Computed values

Formula, Symmetry, Functional, Result
PbGa2O4, Ama2, r²SCAN, mass density 6.43 g/cc; energy relative to competing phases 1 meV atom⁻¹; energy of cohesion 4.68 eV per atom
Ac2TiVO6, P2_1/c, r2SCAN+U, electron effective mass perpendicular to the ab plane 1.1 m_e; electron effective mass along the a axis 2.1 m_e; electron m* (∥ b) 2.1 m_e
Ba2LuCu3O7, Pmmm, r²SCAN, magnetization M 0.00 μB per atom
CaPdZn2, Cmcm, r²SCAN, "real permittivity ε′ at 633 nm -16; optical dielectric constant (imaginary part, 633 nm) 14"